Task: estimate the DFT (PBEsol) result for Co3Rh3ScP4 (Pm, no. 6).
Answer: cell volume V 136.5 Å³ and number of formula units Z 1

Q: What does HSE06 hybrid DFT give for UBiO4 (R-3m, no. 166)?
A: The cell volume V (hexagonal axes) is 241.9 Å³ and the number of atoms in the cell is 18.

Task: estimate the r2SCAN meta-GGA result for SnAuLa (P-6m2, no. 187).
Answer: cell volume V 158.3 Å³, number of formula units Z 2 and volume per atom 26.38 Å³

Task: estimate the DFT (PBE) result for NiMgO2 (R-3m, no. 166).
Answer: cell volume V (hexagonal axes) 113.3 Å³, number of atoms in the cell 12 and volume per atom 9.440 Å³

Q: What does r²SCAN+rVV10 give for Hg3Bi2O6 (R-3c, no. 167)?
A: The cell volume V (hexagonal axes) is 1356 Å³ and the number of formula units Z is 6.

Task: estimate the r²SCAN+rVV10 result for YCuIn2 (I4/mmm).
Answer: cell volume V (Z = 4) 336.5 Å³

Task: estimate the MACE-MPA-0+D3(BJ) (machine-learned potential) result for Cu2Sb2O2SSe (P4mm).
Answer: cell volume V 122.9 Å³ and number of atoms in the cell 8

Q: What does HISS+SOC give for AlBNAs (Pmm2, no. 25)?
A: The cell volume V (Z = 1) is 47.15 Å³ and the volume per atom is 11.79 Å³.

Task: estimate the r²SCAN+U result for TaTiO4 (I41md, no. 109).
Answer: cell volume V (24 atoms) 274.3 Å³

Task: estimate the DFT (PBE) result for CdPbSe2 (R-3m, no. 166).
Answer: cell volume V (hexagonal axes) 320.0 Å³, number of atoms in the cell 12 and volume per atom 26.67 Å³

Task: estimate the DFT (PBEsol) result for MgGePb2N4 (Fmm2).
Answer: cell volume V (Z = 4) 494.7 Å³

Q: What does DFT (PBEsol) give for BaAuAgSnGe (C2)?
A: The cell volume V (10 atoms) is 239.5 Å³ and the volume per atom is 23.95 Å³.

Q: What does r2SCAN meta-GGA give for Zr4Sr4O11 (Amm2, no. 38)?
A: The cell volume V is 559.4 Å³, the number of formula units Z is 2 and the volume per atom is 14.72 Å³.

Q: What does DFT (PBEsol) give for Cd3ZnSSe3 (Amm2)?
A: The cell volume V (16 atoms) is 413.0 Å³.

Task: estimate the DFT-LDA result for Li4Cs2Br3Cl3 (I222, no. 23).
Answer: cell volume V 604.7 Å³ and number of atoms in the cell 24

Q: What does r2SCAN meta-GGA give for LaYOs4P4 (P4/mmm)?
A: The cell volume V (10 atoms) is 169.4 Å³.

Task: estimate the r2SCAN meta-GGA result for ZrGa2 (Imma).
Answer: cell volume V (Z = 4) 209.0 Å³

Task: estimate the r2SCAN meta-GGA result for CuY3O5 (R-3, no. 148).
Answer: cell volume V (hexagonal axes, 54 atoms) 939.6 Å³

Q: What does DFT (PBEsol) give for CrB-type CaSi?
A: The cell volume V is 185.0 Å³, the number of formula units Z is 4 and the volume per atom is 23.13 Å³.

Task: estimate the HSE06 hybrid DFT result for Fe3MnZr4 (P4/mmm, no. 123).
Answer: cell volume V (8 atoms) 126.3 Å³

Task: estimate the r²SCAN+rVV10 result for Ga2Se5 (C2).
Answer: cell volume V 352.9 Å³ and number of atoms in the cell 14

Task: estimate the r²SCAN+rVV10 result for K10Pd2S7 (P-1).
Answer: cell volume V 528.8 Å³ and number of atoms in the cell 19

Q: What does DFT (PBEsol) give for ZnRu2U (P4/mmm, no. 123)?
A: The cell volume V (4 atoms) is 61.60 Å³.

Task: estimate the r2SCAN meta-GGA result for Al3CoRe2 (P4/mmm, no. 123).
Answer: cell volume V 79.23 Å³ and number of formula units Z 1